Compound; Symmetry; Case; Method; Result
wurtzite GaN; P63mc; -3% uniaxial strain along [0001], other dimensions held; GFN1-xTB (tight binding); "energy relative to the unstrained cell 7.694 meV/atom; uniaxial stress, positive in tension -6.473 GPa"
HgZnS2; R3m; +2% biaxial strain in the (0001) plane; PBE+D3(BJ); "energy relative to the unstrained cell 4.996 meV/atom; mean in-plane stress, positive in tension 1.942 GPa"
GaAlN2; R3m; +1.6% biaxial strain in the (0001) plane, other dimensions held; PET-MAD-S 1.6 (machine-learned potential); "energy relative to the unstrained cell 8.669 meV/atom; mean in-plane stress, positive in tension 7.686 GPa"
LaAuGe; P6_3mc; +0.8% uniaxial strain along [0001]; DFT-PBEsol; "energy relative to the unstrained cell 0.317 meV/atom; uniaxial stress, positive in tension 0.483 GPa"
Zn2SSe; P-4m2; -1% biaxial strain in the (001) plane; DFT-PBE; "energy relative to the unstrained cell 1.396 meV/atom; mean in-plane stress, positive in tension -0.900 GPa"
gallium arsenide (GaAs); -; +0.75% shear strain between [110] and [001]; DFT-PBE; "energy relative to the unstrained cell 0.219 meV/atom; shear stress 0.390 GPa"
CdHgS2; P-4m2; -0.75% biaxial strain in the (001) plane; DFT-PBE; "energy relative to the unstrained cell 0.450 meV/atom; mean in-plane stress, positive in tension -0.329 GPa"
c-boron nitride; -; -0.5% biaxial strain in the (111) plane; SevenNet-0 (machine-learned potential); "energy relative to the unstrained cell 0.824 meV/atom; mean in-plane stress, positive in tension -4.494 GPa"